Calculations on lanthanum cobalt zinc telluride (La2CoZnTe) (space group No. 123) with r2SCAN+rVV10 yield a cell volume V (Z = 1) of 125.1 Å³.
Calculations on Sn2GeSi9 (space group No. 8) with GGA-PBEsol yield a cell volume V of 536.8 Å³ and a number of formula units Z of 2.
With r²SCAN, we obtain for yttrium boride (Y4B) (space group No. 63) a cell volume V of 1097 Å³ and a number of atoms in the cell of 40.
Calculations on spinel CdCr2O4 with RPBE yield a cell volume V of 672.6 Å³ and a number of formula units Z of 8.